First-principles data

Ge3As2P (C2/m, #12), positive charge carriers (holes); r2SCAN + SOC (remark: The undoped crystal's own electrons and holes change the coefficient by 10 μV/K or more up to 10¹⁸ per cm³ at 600 K and up to 10¹⁹ at 900 K, and the second set's often at heavier doping and lower temperature too. Those values hang on the gap, and on giving electrons and holes the same relaxation time. r2SCAN usually makes a gap too narrow. HSE06 gives these bands a gap of 0.98 eV); Seebeck coefficient at 600 K and a carrier concentration of 1e+18 cm⁻³ 530 uV/K; Seebeck coefficient at 600 K and a carrier concentration of 1e+19 cm⁻³ 347 uV/K; Seebeck coefficient at 600 K and a carrier concentration of 1e+20 cm⁻³ 161 uV/K; Seebeck coefficient at 600 K and a carrier concentration of 1e+21 cm⁻³ 32 uV/K
Ti2Ru3Ga(101) (P4/mmm, #123), 11.5 Å slab; r2SCAN+SOC; calculated band gap 0.00 eV
Sn2(BF4)F3 (Pnma, #62); r2SCAN+rVV10 shifted to the HSE06 gap; n∞ 1.66; ε_inf 2.74; n(589 nm) 1.69; double refraction at long wavelengths 0.017; Δn at 589 nm 0.019; constringence 29
Ag2CdSnSeS3 (Cm), S on Se's site, in the growth that favours it most; r2SCAN+rVV10 with HSE06 band edges; formation energy at the VBM for charge state 0 0.04 eV
PdTe2 (Cmc21, #36); r2SCAN+rVV10; shortest Pd–Te distance 2.70 Å
Fm-3m GeTe(110) on Ama2 Sr2GeSe4(100), fit 2; r2SCAN+rVV10; work of separation W_sep 0.509 J/m^2; closest atomic contact across the interface 2.57 Å; dipole-induced potential shift at the interface 1.30 eV
BaAg2Te2(001) (Pnma, #62), BaTe termination above Ag, from the bulk band edges; HSE06 hybrid DFT; surface ionisation energy 3.81 eV
MnTe (I-4m2, #119), Sb atom occupying a Te lattice site, 1 of 16 replaced; LDA+U; calculated max. energy gap near EF 1.452 eV; calculated E_LUMO − E_HOMO 0.000 eV [experiment: undoped MnTe (hexagonal, P63/mmc): optical gap 1.35 eV (80 K, optical absorption)]
AgMo on amorphous SiO2; r2SCAN with HSE06 band edges (remark: a learned potential made the glass; doubtful); Schottky barrier to the valence band 5.31 eV
LaNiRhGe2 (I-4m2, #119); r2SCAN meta-GGA; imaginary part of the interband dielectric function at 3 eV 9.8; imaginary part of the interband dielectric function at 5 eV 10
Cd2Ge2As3P (C2, #5), Bi atom occupying a Ge lattice site; the study of a defect in HSE06 (with r2SCAN+rVV10's lattice and size correction); HSE06 donor ionization energy 0.02 eV; distance of the deepest charge transition level from the closer band edge, calculated with HSE06 0.02 eV
BaHf3N4 (P63/mmc, #194); r2SCAN meta-GGA; shortest Hf–N distance 2.17 Å; shortest Ba–N distance 2.81 Å
WSeS (P-6m2, #187), positive charge carriers (holes); r2SCAN + SOC (remark: The undoped crystal's own electrons and holes change the coefficient by 10 μV/K or more up to 10¹⁸ per cm³ at 600 K and up to 10¹⁹ at 900 K, and the second set's often at heavier doping and lower temperature too. Those values hang on the gap, and on giving electrons and holes the same relaxation time. r2SCAN usually makes a gap too narrow. HSE06 gives these bands a gap of 0.98 eV); Seebeck coefficient at 600 K and a carrier concentration of 1e+18 cm⁻³ 560 uV/K; Seebeck coefficient at 600 K and a carrier concentration of 1e+19 cm⁻³ 378 uV/K; Seebeck coefficient at 600 K and a carrier concentration of 1e+20 cm⁻³ 190 uV/K; Seebeck coefficient at 600 K and a carrier concentration of 1e+21 cm⁻³ 54 uV/K
BaLaAuSe3 (Cmcm, #63); r2SCAN+rVV10; band gap pressure coefficient -16.1 meV/GPa; calculated slope of Eg versus the natural logarithm of volume 0.78 eV; calculated aV (lowest direct gap) -1.20 eV; B 48.1 GPa
NaTlPo (P4/nmm, #129); r2SCAN+rVV10; energy above the ground-state hull 23 meV/atom; cohesive energy (E_coh) 2.54 eV atom⁻¹; volumetric mass density 7.23 g/cm3; formation energy with SOC -0.485 eV atom⁻¹
IrCu2Zn (P4/mmm, #123); r2SCAN meta-GGA; stiffness matrix element C11 245 GPa; stiffness matrix element C12 191 GPa; stiffness matrix element C13 165 GPa; stiffness matrix element C33 253 GPa; stiffness matrix element C44 112 GPa; stiffness matrix element C66 118 GPa
Nd4MnOSe6 (P63mc, #186); r2SCAN meta-GGA; shear modulus 30.1 GPa; Young modulus 79.1 GPa; negative ratio of transverse to axial strain 0.32; volumetric mass density 6.56 g/cm3; B 71.5 GPa; universal anisotropy index A^U 0.11
LaTeF (P-6m2, #187); GGA-PBEsol; calculated minimum direct band gap 0.542 eV
Ba5Se4S (Immm, #71); r2SCAN and r2SCAN+rVV10; ε_inf 4.72; ionic contribution to the dielectric constant 7.48; optical index n 2.17; n_max − n_min 0.001; reflectance in the transparent region below the gap 0.137; electronic polarisability 46.8 Å³ per formula unit
ZrHf2Se3S3 (Cm); rev-vdW-DF2; directional harmonic mean hole mass ⟨1/mh*⟩⁻¹ 0.540 m_e; G_VRH 25.03 GPa; VRH-averaged elastic modulus E 60.72 GPa; maximum zone-centre vibrational frequency of the computational cell 302.0 cm^-1; mixing energy relative to ZrHf2Se6 and ZrHf2S6 in the P-31m structure 2.281 meV/atom; ν_VRH 0.213
Pb2MgNSb (P4/mmm); r2SCAN meta-GGA; mean atomic volume 23.1 A^3/atom
InN (10-10)/GeS (100) interface; r2SCAN+rVV10; work of separation W_sep 1.21 J/m^2; closest atomic contact across the interface 1.92 Å; dipole-induced potential shift at the interface -0.21 eV
Bi6Se4S2Te3 (Cm, #8); GFN1-xTB (tight binding); mean atomic volume 26.3 A^3/atom
CaMgAuAl (C2/m, #12); r2SCAN meta-GGA; reflection dip wavelength λ_dip 580 nm; dip reflectivity R_dip 56 %
CaLaPt2Zn4 (Amm2, #38); r2SCAN meta-GGA; plasma frequency 4.05 eV; root-mean-square Fermi velocity 4.93 ×10⁵ m/s; ρλ 16.7 ×10⁻¹⁶ Ω m²; min. plasma freq. 2.47 eV; max. plasma freq. 4.74 eV; ρλ product along the best axis 11.3 ×10⁻¹⁶ Ω m²
Ti4RhAu3 (I4/mmm, #139); HSE12; min. optical phonon freq. at Γ (imag. as negative) 46.06 cm^-1
In3VO6(10-11) (R-3, #148), half a layer of O termination above In, O and InO2; r2SCAN meta-GGA; vacuum work function 4.72 eV
C12H13N5O5 (P21, #4); HSE06 hybrid DFT; calculated band gap 3.93 eV
BaSrSiSe4 (P21/m, #11); r2SCAN+rVV10; occupation n_5p per Ba atom 6.0; centre of gravity of the occupied Ba 5p states with respect to the top of the valence band -12.65 eV; occupation n_3p per Si atom 2.3; occupation n_4p per Se atom 5.0; centre of gravity of the occupied Se 4p states with respect to the top of the valence band -1.87 eV
Ca3Ag2Ga4 (C2/m, #12); r2SCAN meta-GGA; stiffness matrix element C11 98.2 GPa; stiffness matrix element C12 40.4 GPa; stiffness matrix element C13 25.7 GPa; stiffness matrix element C22 113 GPa; stiffness matrix element C23 37.1 GPa; stiffness matrix element C33 94.4 GPa
Y2OSeF2 (P63/m, #176); r2SCAN meta-GGA; formation energy from the elements -3.73 eV atom⁻¹
YSc4Se5 (Immm, #71); r2SCAN meta-GGA; Vzz at the Y nucleus -2.59 ×10²¹ V/m²; EFG asymmetry parameter η at the Y site 0.19